DFT results

Pm-3m Ni3Ge(100) on Pm-3m LaAlO3(100); r2SCAN+rVV10 (remark: this method failed a lab check: work of separation); work of separation W_sep: 2.04 J/m^2
PbTiO3(100) (P4mm) covered by Pt2Si(100) (I4/mmm); r2SCAN+rVV10 (remark: this method failed a lab check: work of separation); work of separation W_sep: 1.21 J/m^2
PdSb2(111) (Pa-3) covered by LaRu2(111) (Fd-3m); r2SCAN+rVV10; work of separation W_sep: 2.74 J/m^2; shortest nearest-neighbour distance across the interface: 2.57 angstrom; work function of LaRu2 minus that of PdSb2: -1.87 eV
TaN(100) (Fm-3m) covered by Ti3AlC2(0001) (P6_3/mmc); r2SCAN+rVV10; work of separation W_sep: 3.79 J/m^2; shortest nearest-neighbour distance across the interface: 2.03 angstrom; work function of Ti3AlC2 minus that of TaN: 1.73 eV
Pmmn Cu3Ge(100) on P21/m ZrTe3(001); r2SCAN+rVV10; work of separation W_sep: 0.696 J/m^2; shortest nearest-neighbour distance across the interface: 2.69 angstrom; work function of Cu3Ge minus that of ZrTe3: -0.154 eV
ZnSiAs2(110) (I-42d) covered by TbMg(110) (Pm-3m); r2SCAN+rVV10 (remark: this method failed a lab check: work of separation); work of separation W_sep: 2.31 J/m^2
Ca(001) on Ti2N(110) (anti-rutile structure); r2SCAN+rVV10; work of separation W_sep: 1.71 J/m^2; work of adhesion (capped at twice the metal surface energy): 1.10 J/m^2; Young–Dupré contact angle: 0 degrees; interfacial separation: 1.68 angstrom
P-3m1 SnS2(0001) on P-1 In4Sn3O12(01-1); r2SCAN+rVV10; work of separation W_sep: 0.456 J/m^2; shortest nearest-neighbour distance across the interface: 3.02 angstrom; interfacial dipole: -0.543 eV
NiAs(10-10) (P6_3/mmc) covered by LaRh(010) (Cmcm); r2SCAN+rVV10; work of separation W_sep: 2.23 J/m^2; shortest nearest-neighbour distance across the interface: 2.40 angstrom; work function of LaRh minus that of NiAs: -2.28 eV
Al2O3(0001) (R-3c) covered by Fe(110) (Im-3m), coincidence cell 2; r2SCAN+rVV10 (remark: this method failed a lab check: work of separation); work of separation W_sep: 1.68 J/m^2
SrCaSi(001) (Pnma) covered by Pt(111) (Fm-3m); r2SCAN+rVV10 (remark: this method failed a lab check: work of separation); work of separation W_sep: 3.21 J/m^2
PbSe(100) (Fm-3m) covered by NbN(100) (Fm-3m); r2SCAN+rVV10 (remark: this method failed a lab check: work of separation); work of separation W_sep: 0.99 J/m^2
AlInP2(112) (P-4m2) [zincblende (110)] covered by AlInAs2(100) (P-4m2) [zincblende (110)], coincidence cell 4; r2SCAN+rVV10; ideal work of separation: 1.94 J/m^2; smallest atom-to-atom distance between the two slabs: 2.37 angstrom; interfacial dipole: 0.08 eV
P63/mmc BN(0001) on R-3m LiCoO2(0001); r2SCAN+rVV10; work of separation W_sep: 0.439 J/m^2; shortest nearest-neighbour distance across the interface: 2.33 angstrom; interfacial dipole: 0.0888 eV
Ir(001)/delafossite-type PtCoO2(11−20); r2SCAN+rVV10; work of separation W_sep: 3.03 J/m^2; work of adhesion (capped at twice the metal surface energy): 3.03 J/m^2; Young–Dupré contact angle: 98 degrees; interfacial separation: 2.03 angstrom
W(110)/N-terminated TaN(11−21) (ε-TaN type); r2SCAN+rVV10; work of separation W_sep: 3.87 J/m^2; work of adhesion (capped at twice the metal surface energy): 3.87 J/m^2; Young–Dupré contact angle: 90.6 degrees; interfacial separation: 1.18 angstrom